## Ta3Nb2 (space group I4/mmm)
DFT (PBEsol) results
elastic constant C$_{33}$: 283.4 GPa
elastic constant C$_{44}$: 51.46 GPa
orientationally averaged unscreened plasma frequency: 8.604 eV
ω$_p$ (basal plane): 8.773 eV
c-axis unscreened plasma energy: 8.256 eV
product of resistivity and electron mean free path, averaged over directions: 4.272 10⁻¹⁶ Ω m²

## HfNbO4 (space group I-4m2, No. 119)
PBEsol+DMFT results
maximum long-time d-shell magnetic moment in the paramagnetic phase: 0.622 μB
maximum short-time (τ = 0) d-shell moment: 1.489 μB
quasi-particle mass in units of the bare band mass: 1.813